Calculations on CsNa₂S₃ (space group Amm2, #38) with PET-MAD-S 1.6 (machine-learned potential) yield a conventional cell volume (Z = 4) of 711.6 Å³. Calculations on Ag₃ScC (space group Pm-3m, #221) with GGA-PBE yield a unit-cell volume (Z = 1) of 83.42 Å³.